Within PBEsol, ZrRuSi in #189 is found to have a magnetic moment of 0.00 μB per formula unit. Within r²SCAN, NaSbS2 in #5 is found to have a total magnetic moment of 0.00 μB per formula unit.